Computed values

Formula & Symmetry & System & Theory & Result \\
\hline
MgCuGa & P-62m & - & r²SCAN & density of states within about 0.2 eV of the Fermi level 0.300 states/eV per atom \\
hexagonal yttrium tin carbide Y$_2$SnC & No. 194 & -3.6% [11$\bar{2}$0] uniaxial strain, lateral dimensions fixed & r²SCAN & density of states within about 0.2 eV of the Fermi level 0.336 states/eV per atom; energy relative to the unstrained cell 15.66 meV/atom; uniaxial stress, positive in tension -6.307 GPa \\
orthorhombic Sc-Ru-Co compound Sc$_6$Ru$_5$Co(001) slab & No. 71 & d$_{slab}$ = 6.7 Å & vdW-DF-cx & density of states within about 0.2 eV of the Fermi level 1.199 states/eV per atom \\
KTiF2Cl2 & P4/mmm & - & r²SCAN-L & density of states within about 0.2 eV of the Fermi level 0.405 states/eV per atom; spin polarisation near the Fermi level 100 %; largest spin moment on one atom 0.900 μB \\
rhombohedral NiPtH₆ & R3̄ & - & PBEsol & density of states within about 0.2 eV of the Fermi level 0.163 states/eV per atom \\
ZrPtNi4 & F-43m & at 2.5 GPa & N12 & density of states within about 0.2 eV of the Fermi level 0.984 states/eV per atom \\
trigonal Ir-Ga-Sn compound Ir$_2$Ga$_2$Sn & No. 164 & - & PBEsol & density of states within about 0.2 eV of the Fermi level 0.527 states/eV per atom; shear modulus (Hill average) 41.91 GPa; Young's modulus (Hill average) 115.8 GPa; elastic constant C11 216.9 GPa; elastic constant C12 112.8 GPa; elastic constant C13 135.4 GPa \\
FePd4Co4 & C2/m & - & HSE06 & density of states within about 0.2 eV of the Fermi level 0.315 states/eV per atom; spin polarisation near the Fermi level -36.69 %; largest spin moment on one atom 3.568 μB \\